DFT results

At the HSE06+SOC level, electrons in C4H8Li2O8 (P-1) shows a thermopower at 300 K for a doping level of 1e+18 cm⁻³ of -684 μV K⁻¹, a thermopower at 300 K for a doping level of 1e+19 cm⁻³ of -485 μV K⁻¹, a thermopower at 300 K for a doping level of 1e+20 cm⁻³ of -287 μV K⁻¹ and a thermopower at 300 K for a doping level of 1e+21 cm⁻³ of -89 μV K⁻¹.

At the HSE06+SOC level, holes in Na2GeO3 (Cmc21) shows a thermopower at 300 K for a doping level of 1e+18 cm⁻³ of 757 μV K⁻¹, a thermopower at 300 K for a doping level of 1e+19 cm⁻³ of 559 μV K⁻¹, a thermopower at 300 K for a doping level of 1e+20 cm⁻³ of 362 μV K⁻¹ and a thermopower at 300 K for a doping level of 1e+21 cm⁻³ of 178 μV K⁻¹.